First-principles data

DFT-r2SCAN run on cubic Ga₈As₇P (space group No. 216), small electron polaron (remark: no self-trapped carrier was found) finished: energy gain upon self-trapping = 0.00 eV
r2SCAN+rVV10 run on monoclinic Ba₂GeP₂ (space group No. 14), small electron polaron (remark: no self-trapped carrier was found) finished: energy gain upon self-trapping = 0.00 eV
DFT-r2SCAN run on orthorhombic MgCu₂SiSe₂S₂ (space group No. 42), small hole polaron (remark: no self-trapped carrier was found) finished: energy gain upon self-trapping = 0.00 eV
DFT-r2SCAN run on tetragonal LiCa₂C₃H (space group No. 127), small hole polaron (remark: no self-trapped carrier was found) finished: energy gain upon self-trapping = 0.00 eV
DFT-r2SCAN run on perovskite strontium hafnium sulfide, small electron polaron (remark: no self-trapped carrier was found) finished: energy gain upon self-trapping = 0.00 eV
DFT-r2SCAN run on orthorhombic Nb₂O₁₄S₃ (space group No. 33), small hole polaron finished: energy gain upon self-trapping = 1.02 eV, level position above the VBM = 2.56 eV, distortion energy E_dist = 1.54 eV
r2SCAN+rVV10 run on Rb2Pt3S4 (space group Fmmm), self-trapped hole finished: energy gain upon self-trapping = 0.04 eV, level position above the VBM = 0.34 eV, distortion energy E_dist = 0.30 eV, activation energy for hopping = 0.04 eV
r2SCAN+rVV10 run on GaAl4Sb5 (space group Imm2), self-trapped electron (remark: no self-trapped carrier was found) finished: energy gain upon self-trapping = 0.00 eV
DFT-r2SCAN run on triclinic Pb₆B₁₀O₂₁ (space group No. 2), small electron polaron finished: energy gain upon self-trapping = 0.71 eV, energy level below the conduction band minimum = 1.98 eV, distortion energy E_dist = 1.27 eV
DFT-r2SCAN run on 6H-rubidium magnesium fluoride, small electron polaron (remark: no self-trapped carrier was found) finished: energy gain upon self-trapping = 0.00 eV
DFT-r2SCAN run on orthorhombic Pd₃Ta₂Se₈ (space group No. 55), small electron polaron (remark: no self-trapped carrier was found) finished: energy gain upon self-trapping = 0.00 eV
DFT-r2SCAN run on tetragonal Zn₂HgMgS₄ (space group No. 121), small electron polaron (remark: no self-trapped carrier was found) finished: energy gain upon self-trapping = 0.00 eV
DFT-r2SCAN run on monoclinic Au₂CsF₇ (space group No. 15), small hole polaron finished: energy gain upon self-trapping = 0.80 eV, level position above the VBM = 1.92 eV, distortion energy E_dist = 1.12 eV, activation energy for hopping = 0.35 eV
DFT-r2SCAN run on monoclinic AlGa₃N₄ (space group No. 6), small electron polaron (remark: no self-trapped carrier was found) finished: energy gain upon self-trapping = 0.00 eV
DFT-r2SCAN run on tetragonal Zn₂GeSiP₄ (space group No. 82), small hole polaron (remark: no self-trapped carrier was found) finished: energy gain upon self-trapping = 0.00 eV
DFT-r2SCAN run on NaBaPdH3 (space group P63/mmc), self-trapped electron (remark: no self-trapped carrier was found) finished: energy gain upon self-trapping = 0.00 eV
r2SCAN+rVV10 run on monoclinic InSbSe (space group No. 6), small hole polaron (remark: no self-trapped carrier was found) finished: energy gain upon self-trapping = 0.00 eV
r2SCAN+rVV10 run on hexagonal gallium(II) sulfide (space group No. 187), small electron polaron (remark: no self-trapped carrier was found) finished: energy gain upon self-trapping = 0.00 eV
r2SCAN+rVV10 run on tetragonal GaInCuAgTe₄ (space group No. 82), small hole polaron (remark: no self-trapped carrier was found) finished: energy gain upon self-trapping = 0.00 eV
DFT-r2SCAN run on monoclinic silicon dioxide (space group No. 9), small hole polaron finished: energy gain upon self-trapping = 0.68 eV, level position above the VBM = 2.04 eV, distortion energy E_dist = 1.36 eV
DFT-r2SCAN run on antifluorite magnesium stannide (space group No. 225), small electron polaron (remark: no self-trapped carrier was found) finished: energy gain upon self-trapping = 0.00 eV
r2SCAN+rVV10 run on Cd4Te3Se (space group R3m), self-trapped electron (remark: no self-trapped carrier was found) finished: energy gain upon self-trapping = 0.00 eV
r2SCAN+rVV10 run on trigonal InSiSe₃ (space group No. 162), small hole polaron (remark: no self-trapped carrier was found) finished: energy gain upon self-trapping = 0.00 eV
DFT-r2SCAN run on CaBi2Ta2O9 (space group Cmc21), self-trapped hole finished: energy gain upon self-trapping = 0.53 eV, level position above the VBM = 1.34 eV, distortion energy E_dist = 0.81 eV, activation energy for hopping = 0.16 eV
DFT-r2SCAN run on orthorhombic GaMgF₅ (space group No. 20), small hole polaron finished: energy gain upon self-trapping = 1.87 eV, level position above the VBM = 4.24 eV, distortion energy E_dist = 2.37 eV, activation energy for hopping = 0.38 eV
DFT-r2SCAN run on Rb2In2(Te4O10)(TeO3)2 (space group P-1), self-trapped electron finished: energy gain upon self-trapping = 0.76 eV, energy level below the conduction band minimum = 2.16 eV, distortion energy E_dist = 1.40 eV, activation energy for hopping = 0.11 eV
DFT-r2SCAN run on monoclinic HgAg₂GeS₄ (space group No. 7), small hole polaron (remark: no self-trapped carrier was found) finished: energy gain upon self-trapping = 0.00 eV
DFT-r2SCAN run on monoclinic Bi₂CaO₄ (space group No. 15), small electron polaron (remark: no self-trapped carrier was found) finished: energy gain upon self-trapping = 0.00 eV
DFT-r2SCAN run on Aurivillius-phase W₂Bi₂O₉ (space group No. 60), small hole polaron finished: energy gain upon self-trapping = 0.37 eV, level position above the VBM = 1.06 eV, distortion energy E_dist = 0.69 eV, activation energy for hopping = 0.10 eV